Computed values

Cd2ZnSe2Te [I-4m2] was studied in PET-OMAD-S+D3(BJ) (machine-learned potential), where its unit-cell volume equals 324.4 Å³ and its number of formula units Z equals 2. Rb3U2Ge2O11 [P21/c] was studied in r2SCAN+U, where its unit cell volume equals 1301 Å³, its number of formula units Z equals 4 and its volume per atom equals 18.07 Å³. PdCd2In [P63/mmc] was studied in DFT-r2SCAN, where its unit-cell volume (Z = 2) equals 161.8 Å³. Ge₂Si [P3m1, trigonal] was studied in DFT-r2SCAN, where its volume of the conventional unit cell (6 atoms) equals 130.8 Å³ and its volume per atom equals 21.80 Å³.